Computed values

Task: estimate the vdW-DF2 result for PdSe2 in P63/mmc.
Answer: ΔHf -0.01 eV atom⁻¹